DFT results

Pnma ZrPtGe(100) on P41212 SiO2(001) / r2SCAN+rVV10 with HSE06 band edges (remark: this method failed a lab check: a barrier's change between two metals on one substrate) / electron barrier 2.70 eV / hole barrier 4.86 eV
orthorhombic Sc3CoPd (space group Fmmm) / r2SCAN / colour CIELAB (L*) 75 / colour CIELAB (a*) 0.00 / colour CIELAB (b*) 0.00 / colour CIELAB (C*) 0.00
orthorhombic Y4CoCu3 (space group Pmm2), Fe_Cu (site 3 of 3), 1 in every 12 substituted / HSE06 / density of states within about 0.4 eV of the Fermi level 0.653 states/eV per atom
orthorhombic FeRuSi2 (space group Pmma) / r2SCAN / states at the Fermi level 0.12 per eV per atom
MgZnHfO4 (space group Imma) / r2SCAN / distance to the next valence band 0.00 eV
LuB2 deposited on AlSb(001) / r2SCAN / interface energy 1.24 J/m²
monoclinic Ag2In2Se3S (space group C2), V_In, defect formation energy minimized over growth conditions / r2SCAN+rVV10 with HSE06 band edges (remark: further charges may be stable) / formation energy with Fermi level at valence band top (charge +3) 2.37 eV / formation energy with Fermi level at valence band top (charge +2) 2.21 eV / formation energy with Fermi level at valence band top (charge +1) 2.23 eV / formation energy with Fermi level at valence band top (charge -1) 2.78 eV / formation energy with Fermi level at valence band top (charge -2) 4.01 eV / formation energy with Fermi level at valence band top (charge -3) 4.90 eV
tetragonal Ca2CuAu3Sn4 (space group P-4m2), 119Sn nuclear gamma resonance (NGR) spectrum / r2SCAN / mean isomer shift against CaSnO3 or SnO2 1.95 mm/s
tetragonal SrPdAuIn2 (space group P4/nmm) / r2SCAN / mean Bader basin volume (Sr) 20.4 Å³ / mean Bader basin volume (Pd) 24.4 Å³ / mean Bader basin volume (Au) 31.2 Å³ / mean Bader basin volume (In) 22.7 Å³
tetragonal SrPd2As2 (space group I4/mmm), at the lattice parameters of SrCo2As2 / HSE06 (remark: doubtful: it relaxed to a cell whose proportions differ from the given one's by over 8%) / lowest optical phonon at the zone centre (negative if imaginary) 95.09 cm⁻¹
orthorhombic BiMnCr2O8 (space group Cmmm) / r2SCAN+U / log moment slope with log volume 0.59 / hydrostatic bulk modulus 209 GPa
orthorhombic elemental iodine / SCAN / longitudinal speed of sound 2.01 km/s / transverse speed of sound 1.19 km/s / Debye temperature 98.0 K; vs lab value: Debye temperature = 106 K (calorimetric, fitted to heat capacity curve)